Task: estimate the r2SCAN+rVV10 shifted to the HSE06 gap result for RbBaAsSe4 (space group P21/m).
Answer: refractive index extrapolated to infinite wavelength 2.29, high-frequency relative permittivity 5.25, RI at 589 nm 2.50, double refraction at long wavelengths 0.134, optical birefringence at 589 nm 0.198 and direct absorption onset at α = 1 μm⁻¹ 1.90 eV

Task: estimate the HSE06 + SOC result for hole transport in Bi2PdO4 (space group P4/ncc).
Answer: max. power factor/τ (T = 300 K) 31 ×10¹⁰ W/(m K² s), max. power factor/τ (T = 600 K) 46 ×10¹⁰ W/(m K² s) and max. power factor/τ (T = 900 K) 55 ×10¹⁰ W/(m K² s)

Task: estimate the r2SCAN-L result for SrMg2P2O8 (space group R3m).
Answer: cell volume per atom 11.1 Å^3/atom

Q: What does DFT (PBEsol) give for NaPt2S3 (space group R-3m)?
A: The conduction-band effective mass is 0.41 mₑ.

Task: estimate the r2SCAN + SOC result for hole transport in Na2LiAlP2 (space group Cmce).
Answer: max. power factor/τ (T = 300 K) 27 ×10¹⁰ W/(m K² s), max. power factor/τ (T = 600 K) 49 ×10¹⁰ W/(m K² s) and max. power factor/τ (T = 900 K) 60 ×10¹⁰ W/(m K² s)

Task: estimate the r2SCAN meta-GGA result for SrZn4 (space group Cmcm).
Answer: unscreened free-carrier plasma energy ħω_p 5.18 eV, smallest principal value of unscreened ħω_p 4.77 eV, lowest plasmon energy ħω_pl 10.83 eV, quasi-static Q_LSPR (−ε_1/ε_2) at 633 nm 0.88, fraction of incident sunlight absorbed by an opaque specimen 27 % and daylight transmittance of a 10 nm film 26 %

Q: What does r2SCAN meta-GGA give for β-TaON?
A: The elastic constant C46 is -3.1 GPa.

Task: estimate the r2SCAN meta-GGA result for Li2SrGeS4 (space group I-42m).
Answer: specific heat at constant volume at 298 K 0.583 J/g·K